First-principles data

Within r2SCAN meta-GGA, Co4AlGe3 (space group R3) is found to have a bare plasma frequency ω$_{pl}$ of 2.69 eV, an RMS Fermi velocity of 4.02 ×10⁵ m/s, an interconnect figure of merit ρλ of 31.0 ×10⁻¹⁶ Ω m², a lowest plasma frequency ω$_{p}$ of 2.60 eV, a largest intraband plasma frequency of 2.87 eV and a ρλ product along the best axis of 25.8 ×10⁻¹⁶ Ω m². monoclinic ordered Zr$_{2}$Te$_{2.5}$Se$_{0.5}$ (space group C2/m) was studied in r2SCAN+rVV10, where its bare plasma frequency ω$_{pl}$ equals 2.48 eV, its RMS Fermi velocity equals 4.50 ×10⁵ m/s, its interconnect figure of merit ρλ equals 38.3 ×10⁻¹⁶ Ω m², its lowest plasma frequency ω$_{p}$ equals 1.02 eV, its largest intraband plasma frequency equals 3.65 eV and its ρλ product along the best axis equals 18.8 ×10⁻¹⁶ Ω m². tetragonal Si2 Tc1 V5 (space group P$\bar{4}$m2) was studied in r2SCAN meta-GGA, where its bare plasma frequency ω$_{pl}$ equals 1.71 eV, its RMS Fermi velocity equals 1.88 ×10⁵ m/s, its interconnect figure of merit ρλ equals 36.0 ×10⁻¹⁶ Ω m², its lowest plasma frequency ω$_{p}$ equals 1.69 eV, its largest intraband plasma frequency equals 1.76 eV and its ρλ product along the best axis equals 33.7 ×10⁻¹⁶ Ω m². Within r2SCAN meta-GGA, hexagonal Bi3 Ti5 Zn1 (space group P6$_{3}$/mcm) is found to have a bare plasma frequency ω$_{pl}$ of 2.20 eV, an RMS Fermi velocity of 2.70 ×10⁵ m/s, an interconnect figure of merit ρλ of 28.7 ×10⁻¹⁶ Ω m², a lowest plasma frequency ω$_{p}$ of 2.12 eV, a largest intraband plasma frequency of 2.24 eV and a ρλ product along the best axis of 28.0 ×10⁻¹⁶ Ω m². cubic Ca1 Ge12 Pt4 (space group Im$\bar{3}$) was studied in r2SCAN meta-GGA, where its bare plasma frequency ω$_{pl}$ equals 3.49 eV, its RMS Fermi velocity equals 4.30 ×10⁵ m/s and its interconnect figure of merit ρλ equals 19.3 ×10⁻¹⁶ Ω m². Within r2SCAN meta-GGA, Mg2Au3In (space group P4/mmm) is found to have a bare plasma frequency ω$_{pl}$ of 7.27 eV, an RMS Fermi velocity of 11.9 ×10⁵ m/s, an interconnect figure of merit ρλ of 11.8 ×10⁻¹⁶ Ω m², a lowest plasma frequency ω$_{p}$ of 6.85 eV, a largest intraband plasma frequency of 7.47 eV and a ρλ product along the best axis of 11.2 ×10⁻¹⁶ Ω m². Within r2SCAN meta-GGA, orthorhombic Rh1 Ru1 Zn1 Zr1 (space group Pmmm) is found to have a bare plasma frequency ω$_{pl}$ of 4.61 eV, an RMS Fermi velocity of 4.99 ×10⁵ m/s, an interconnect figure of merit ρλ of 12.8 ×10⁻¹⁶ Ω m², a lowest plasma frequency ω$_{p}$ of 4.26 eV, a largest intraband plasma frequency of 4.90 eV and a ρλ product along the best axis of 11.0 ×10⁻¹⁶ Ω m². Pr2Ni2Cd (space group P4/mbm) was studied in r2SCAN meta-GGA, where its bare plasma frequency ω$_{pl}$ equals 3.40 eV, its RMS Fermi velocity equals 3.97 ×10⁵ m/s, its interconnect figure of merit ρλ equals 18.1 ×10⁻¹⁶ Ω m², its lowest plasma frequency ω$_{p}$ equals 3.22 eV, its largest intraband plasma frequency equals 3.73 eV and its ρλ product along the best axis equals 14.1 ×10⁻¹⁶ Ω m².